With WC, we obtain for tetragonal Pd4Mg3Al (space group P4/mmm) (P4/mmm order with 33% unlike pairs) (remark: doubtful: it includes the strain energy of another functional's geometry) a ΔE vs. Im-3m order of -7.267 meV/atom.